{"compound": "sodium lithium copper bromide (NaLi2CuBr4)", "space_group": "#121", "system": "magnesium-for-lithium substitution", "method": "r²SCAN+rVV10 with HSE06 band edges", "full width at half maximum of the emission band at 300 K for hole capture at charge 0 [eV]": 0.73}
{"compound": "LiBO2", "space_group": "#122", "system": "nitrogen-for-oxygen substitution", "method": "r²SCAN with HSE06 band edges", "300 K emission peak width (FWHM) for capture of a CBM electron by the 0 charge state [eV]": 0.96}
{"compound": "hafnium tin oxide (HfSnO4)", "space_group": "#65", "system": "hafnium self-interstitial", "method": "r²SCAN with HSE06 band edges", "remark": "further charges may be stable", "full width at half maximum of the emission band at 300 K for hole capture at charge +2 [eV]": 0.69}
{"compound": "Ba3Si2B6O16", "space_group": "#2", "system": "silicon-on-boron antisite, site 2i at 0.32 0.76 0.3", "method": "r²SCAN with HSE06 band edges", "full width at half maximum of the emission band at 300 K for hole capture at charge -2 [eV]": 0.75}